Q: What does DFT-r2SCAN give for Pb3NBi [P63/mmc, #194]?
A: The density ρ is 10.66 g/cm³, the mean nearest-neighbour distance is 2.693 Å, the unit-cell parameter a is 6.987 Å, the c lattice constant is 6.222 Å and the mean interatomic distance between lead and its 2 nearest neighbouring atoms is 2.493 Å.

Task: estimate the DFT-r2SCAN result for Ca3Mg5Ag [P-62m, #189].
Answer: intraband plasma frequency 5.16 eV, root-mean-square Fermi velocity 6.47 ×10⁵ m/s, ρ0 × λ 12.9 ×10⁻¹⁶ Ω m², lowest plasma frequency ωp 5.00 eV, maximum plasma frequency 5.46 eV and resistivity × MFP along the best axis 11.9 ×10⁻¹⁶ Ω m²

Q: What does HSE06 + SOC give for hole transport in Sr3Al2N4 [Pnna, #52]?
A: The peak thermoelectric power factor per relaxation time at room temperature is 12 ×10¹⁰ W/(m K² s), the peak thermoelectric power factor per relaxation time at 600 K is 15 ×10¹⁰ W/(m K² s) and the peak thermoelectric power factor per relaxation time at 900 K is 15 ×10¹⁰ W/(m K² s).

Q: What does DFT (LDA) give for Ni2AgIn3 [Cmmm]?
A: The electronic density of states near the Fermi level (within about 0.2 eV) is 0.508 states/eV per atom.

Q: What does rVV10+SOC give for CoAlGe(100) surface [P4/nmm, #129] (11.7 Å film)?
A: The net spin moment is 0.04 μB/atom.

Q: What does DFT-r2SCAN give for alpha-Zr2O(PO4)2(001) surface (ZrO3 termination above OP)?
A: The scalar surface stress ½ Tr f (positive if tensile) is 0.8 N/m.

Q: What does PET-OMat-S (machine-learned potential) give for Mg3HgSe4 [Pm-3m, #221]?
A: The enthalpy of formation is -0.90 eV per atom.

Q: What does DFT-PBEsol give for C54 TiGe2 [Fddd, #70]?
A: The B0 is 126 GPa.

Task: estimate the r2SCAN+rVV10 result for MgBi2 [Cmcm, #63].
Answer: width of the hyperbolic frequency range 0.00 eV and absorptive part ε2 of the interband dielectric function averaged from 800 to 2500 nm 46

Task: estimate the r2SCAN+rVV10 result for aluminum antimonide (111)A [F-43m] on an indium phosphide (111)B [F-43m] substrate, fit 4.
Answer: interfacial work of separation 2.26 J/m², minimum film–substrate interatomic distance 2.37 Å and interfacial dipole step Δ_dip -0.56 eV

Task: estimate the DFT-r2SCAN result for LuPt2Be [Cmcm, #63].
Answer: intensity reflection coefficient at 450 nm 51 %, intensity reflection coefficient at 550 nm 51 %, intensity reflection coefficient at 633 nm 58 % and intensity reflection coefficient at 650 nm 58 %

Q: What does r2SCAN+rVV10 give for Ba2GaSb2 [C2/m]?
A: The V/N is 34.8 Å³ per atom.

Task: estimate the PBEsol+SOC result for CoNi [Pmma] (at 20 GPa).
Answer: net spin moment 1.14 μB/atom
Experiment gives CoNi (Fm-3m) at ambient pressure a saturation moment per atom of 1.2 μB (extrapolated to 0 K and infinite field, magnetic induction).

Q: What does r2SCAN+rVV10 with HSE06 band edges give for a bismuth sulfide (100) [Pnma]/Cu2HgGeS4(001) [I-42m] heterostructure?
A: The VBO (film relative to the substrate) is -1.11 eV.

Task: estimate the DFT-r2SCAN result for LiMgAuSn [F-43m, #216].
Answer: DOS(EF) 0.13 per eV per atom

Task: estimate the DFT-HSE06 result for HgBe2Te3 [Cc, #9].
Answer: theoretical bandgap 2.13 eV